Computed values

When GaAl5SbAs5 (Pmm2) is calculated with DFT (r2SCAN), the cell volume (Z = 1) is 286.1 Å³ and the volume per atom is 23.84 Å³.

We ran DFT (r2SCAN) on lithium iodide (Fm3̄m) and found that its cell volume (8 atoms) is 215.4 Å³.

When ScNb₂Pd (P4/mmm) is calculated with DFT (r2SCAN), the cell volume (8 atoms) is 146.1 Å³.

We ran DFT (r2SCAN) on Mg₉W₁₂(OH)₂S₂₄Br₁₆ (P3) and found that its cell volume (Z = 1) is 1464 Å³ and its volume per atom is 22.53 Å³.

We ran DFT (PBEsol) on FeRu₃Si₄ (Im3̄m) and found that its cell volume is 190.4 Å³ and its number of formula units Z is 2.

We ran DFT (PBE) on GeHf₅N₈ (I4̄) and found that its cell volume is 412.5 Å³ and its number of formula units Z is 2.

We ran DFT (r2SCAN) on Ca₅LaAu₆ (Cmmm) and found that its cell volume is 577.0 Å³, its number of formula units Z is 2 and its volume per atom is 24.04 Å³.

We ran DFT (r2SCAN) on Nb₂Fe₃Ga (P6₃/mmc) and found that its cell volume (12 atoms) is 166.8 Å³.

We ran hybrid DFT (HSE06) on Rb₂AsSnH (P2₁/m) and found that its cell volume (Z = 2) is 320.6 Å³ and its volume per atom is 32.06 Å³.

When Ni₃Zn₂Ge (P3̄m1) is calculated with DFT (r2SCAN), the cell volume is 70.44 Å³ and the number of atoms in the cell is 6.

When HfPt4S4Se6 (C2/m) is calculated with rVV10, the cell volume (Z = 2) is 652.2 Å³.

When RbKSc₂As₂O (I4mm) is calculated with SevenNet-l3i5 (machine-learned potential), the cell volume (Z = 2) is 338.4 Å³.